Compound, Space group, Method, Result
Sr2Ni2Zn, No. 15, r²SCAN, unscreened intraband plasma energy 3.10 eV; lowest of the three principal unscreened plasma energies 2.77 eV; energy of the lowest-lying plasmon 5.97 eV; plasmonic FOM (−Re ε/Im ε) at 633 nm 0.41; absorptance averaged over the solar spectrum in the opaque limit 42 %; visible light transmittance of a 10 nm film 37 %
ScRhCuZn, No. 119, r²SCAN, unscreened intraband plasma energy 4.79 eV; lowest of the three principal unscreened plasma energies 3.50 eV; energy of the lowest-lying plasmon 13.21 eV; absorptance averaged over the solar spectrum in the opaque limit 42 %; visible light transmittance of a 10 nm film 25 %; spectral width of the indefinite-permittivity range 0.00 eV
Sr2Pd3CuAs4, No. 115, r²SCAN, unscreened intraband plasma energy 4.09 eV; lowest of the three principal unscreened plasma energies 3.13 eV; energy of the lowest-lying plasmon 13.78 eV; plasmonic FOM (−Re ε/Im ε) at 633 nm 0.82; absorptance averaged over the solar spectrum in the opaque limit 40 %; visible light transmittance of a 10 nm film 56 %
TaNi2Pt, No. 119, r²SCAN, unscreened intraband plasma energy 4.29 eV; lowest of the three principal unscreened plasma energies 4.23 eV; energy of the lowest-lying plasmon 15.63 eV; threshold photon energy ħω_ib for interband absorption 0.47 eV; absorptance averaged over the solar spectrum in the opaque limit 46 %; visible light transmittance of a 10 nm film 13 %
MgAl3Ge3, No. 148, r²SCAN, unscreened intraband plasma energy 3.66 eV; lowest of the three principal unscreened plasma energies 3.50 eV; energy of the lowest-lying plasmon 15.26 eV; absorptance averaged over the solar spectrum in the opaque limit 56 %; visible light transmittance of a 10 nm film 30 %; spectral width of the indefinite-permittivity range 0.00 eV
SrNi2Zn, No. 166, r²SCAN, unscreened intraband plasma energy 4.71 eV; lowest of the three principal unscreened plasma energies 2.76 eV; energy of the lowest-lying plasmon 6.09 eV; plasmonic FOM (−Re ε/Im ε) at 633 nm 0.11; absorptance averaged over the solar spectrum in the opaque limit 43 %; visible light transmittance of a 10 nm film 31 %
Mg8Pt2Sn, No. 12, r²SCAN, unscreened intraband plasma energy 5.06 eV; lowest of the three principal unscreened plasma energies 4.53 eV; energy of the lowest-lying plasmon 12.65 eV; plasmonic FOM (−Re ε/Im ε) at 633 nm 0.56; absorptance averaged over the solar spectrum in the opaque limit 30 %; visible light transmittance of a 10 nm film 21 %
Mg4In7Bi, No. 12, r²SCAN, unscreened intraband plasma energy 6.26 eV; lowest of the three principal unscreened plasma energies 5.41 eV; energy of the lowest-lying plasmon 11.27 eV; plasmonic FOM (−Re ε/Im ε) at 633 nm 1.4; absorptance averaged over the solar spectrum in the opaque limit 16 %; visible light transmittance of a 10 nm film 13 %
Sr2Pd3Sn4Ge, No. 115, r²SCAN, unscreened intraband plasma energy 4.24 eV; lowest of the three principal unscreened plasma energies 2.28 eV; energy of the lowest-lying plasmon 12.12 eV; plasmonic FOM (−Re ε/Im ε) at 633 nm 0.70; absorptance averaged over the solar spectrum in the opaque limit 37 %; visible light transmittance of a 10 nm film 38 %
Er4RhIn, No. 216, r²SCAN, unscreened intraband plasma energy 1.15 eV; energy of the lowest-lying plasmon 12.93 eV; absorptance averaged over the solar spectrum in the opaque limit 43 %; visible light transmittance of a 10 nm film 26 %; average interband contribution to Im(ε) in the 800–2500 nm range 43
Sr2Pd3AgIn4, No. 115, r²SCAN, unscreened intraband plasma energy 4.85 eV; lowest of the three principal unscreened plasma energies 3.95 eV; energy of the lowest-lying plasmon 10.19 eV; plasmonic FOM (−Re ε/Im ε) at 633 nm 1.1; absorptance averaged over the solar spectrum in the opaque limit 29 %; visible light transmittance of a 10 nm film 39 %
ScNbPt6, No. 123, r²SCAN, unscreened intraband plasma energy 2.07 eV; lowest of the three principal unscreened plasma energies 1.91 eV; energy of the lowest-lying plasmon 12.39 eV; absorptance averaged over the solar spectrum in the opaque limit 41 %; visible light transmittance of a 10 nm film 9 %; spectral width of the indefinite-permittivity range 0.00 eV
La3Au2Ge4, No. 12, r²SCAN, unscreened intraband plasma energy 2.70 eV; lowest of the three principal unscreened plasma energies 1.93 eV; energy of the lowest-lying plasmon 12.87 eV; absorptance averaged over the solar spectrum in the opaque limit 50 %; visible light transmittance of a 10 nm film 29 %; spectral width of the indefinite-permittivity range 0.00 eV
CuIn2S4, No. 227, r²SCAN, unscreened intraband plasma energy 2.16 eV; energy of the lowest-lying plasmon 1.43 eV; extent of the optically clear region above the plasmon energy 1.10 eV; absorptance averaged over the solar spectrum in the opaque limit 69 %; visible light transmittance of a 10 nm film 88 %; average interband contribution to Im(ε) in the 800–2500 nm range 4.8
Dy4PdGa12, No. 229, r²SCAN, unscreened intraband plasma energy 3.65 eV; energy of the lowest-lying plasmon 14.42 eV; plasmonic FOM (−Re ε/Im ε) at 633 nm 0.15; absorptance averaged over the solar spectrum in the opaque limit 33 %; visible light transmittance of a 10 nm film 15 %; average interband contribution to Im(ε) in the 800–2500 nm range 60
Mg4InGa, No. 123, r²SCAN, unscreened intraband plasma energy 5.39 eV; lowest of the three principal unscreened plasma energies 5.00 eV; energy of the lowest-lying plasmon 1.69 eV; extent of the optically clear region above the plasmon energy 0.00 eV; absorptance averaged over the solar spectrum in the opaque limit 36 %; visible light transmittance of a 10 nm film 16 %
YPdAu, No. 107, r²SCAN, unscreened intraband plasma energy 4.21 eV; lowest of the three principal unscreened plasma energies 4.01 eV; energy of the lowest-lying plasmon 11.48 eV; plasmonic FOM (−Re ε/Im ε) at 633 nm 0.07; absorptance averaged over the solar spectrum in the opaque limit 49 %; visible light transmittance of a 10 nm film 44 %
Mg2AgGa2Al2, C2/m, r²SCAN, unscreened intraband plasma energy 6.90 eV; lowest of the three principal unscreened plasma energies 6.09 eV; energy of the lowest-lying plasmon 13.08 eV; plasmonic FOM (−Re ε/Im ε) at 633 nm 0.64; absorptance averaged over the solar spectrum in the opaque limit 25 %; visible light transmittance of a 10 nm film 15 %
LaY2ScTe4, No. 10, r2SCAN+rVV10, unscreened intraband plasma energy 4.93 eV; energy of the lowest-lying plasmon 15.78 eV; plasmonic FOM (−Re ε/Im ε) at 633 nm 0.34; absorptance averaged over the solar spectrum in the opaque limit 48 %; visible light transmittance of a 10 nm film 75 %; spectral width of the indefinite-permittivity range 0.00 eV
Ca3InAl, No. 63, r²SCAN, unscreened intraband plasma energy 4.59 eV; energy of the lowest-lying plasmon 10.70 eV; plasmonic FOM (−Re ε/Im ε) at 633 nm 0.84; absorptance averaged over the solar spectrum in the opaque limit 35 %; visible light transmittance of a 10 nm film 42 %; spectral width of the indefinite-permittivity range 0.00 eV
V2Mo5, No. 12, r²SCAN, unscreened intraband plasma energy 7.05 eV; lowest of the three principal unscreened plasma energies 6.84 eV; energy of the lowest-lying plasmon 11.23 eV; plasmonic FOM (−Re ε/Im ε) at 633 nm 0.01; absorptance averaged over the solar spectrum in the opaque limit 34 %; visible light transmittance of a 10 nm film 14 %
MgMnRuGa, F-43m, r²SCAN, unscreened intraband plasma energy 4.35 eV; energy of the lowest-lying plasmon 17.51 eV; absorptance averaged over the solar spectrum in the opaque limit 43 %; visible light transmittance of a 10 nm film 21 %; average interband contribution to Im(ε) in the 800–2500 nm range 25
MgZrCuZn, No. 216, r²SCAN, unscreened intraband plasma energy 5.08 eV; energy of the lowest-lying plasmon 13.80 eV; threshold photon energy ħω_ib for interband absorption 0.36 eV; plasmonic FOM (−Re ε/Im ε) at 633 nm 0.12; absorptance averaged over the solar spectrum in the opaque limit 44 %; visible light transmittance of a 10 nm film 29 %
CaNi2Cu3, No. 191, r²SCAN, unscreened intraband plasma energy 4.54 eV; plasmonic FOM (−Re ε/Im ε) at 633 nm 0.32; absorptance averaged over the solar spectrum in the opaque limit 38 %; visible light transmittance of a 10 nm film 30 %; spectral width of the indefinite-permittivity range 0.00 eV; average interband contribution to Im(ε) in the 800–2500 nm range 36